Computed values

Hf<sub>3</sub>TiC<sub>2</sub>Se<sub>2</sub> [P-3m1] was studied in r2SCAN, where its volume of the conventional unit cell equals 243.6 Å³ and its number of formula units Z equals 2.

Within r2SCAN, yttrium hexaboride [Pm-3m] is found to have a volume of the conventional unit cell (7 atoms) of 68.39 Å³ and a volume per atom of 9.770 Å³.

Na<sub>4</sub>Li<sub>2</sub>CdCl<sub>8</sub> [I4/mmm] was studied in PBE, where its volume of the conventional unit cell equals 685.5 Å³, its number of formula units Z equals 2 and its volume per atom equals 22.85 Å³.

BaCaAu<sub>2</sub>Bi<sub>2</sub> [P-3m1] was studied in B1WC, where its volume of the conventional unit cell equals 172.0 Å³ and its number of atoms in the cell equals 6.

Ca4SeTe3 [P-4m2] was studied in r2SCAN, where its volume of the conventional unit cell equals 302.2 Å³ and its number of formula units Z equals 1.

sphalerite-type cadmium(II) selenide was studied in PET-OMat-S (machine-learned potential), where its volume of the conventional unit cell equals 239.2 Å³ and its number of atoms in the cell equals 8.

Within r2SCAN, Mn<sub>2</sub>V<sub>3</sub>AlS<sub>8</sub> [R-3m] is found to have a volume of the conventional unit cell (hexagonal axes, Z = 3) of 783.7 Å³.

Nb<sub>2</sub>Mo<sub>2</sub>SSe<sub>7</sub> [P3m1] was studied in r2SCAN+rVV10, where its volume of the conventional unit cell equals 253.3 Å³ and its number of atoms in the cell equals 12.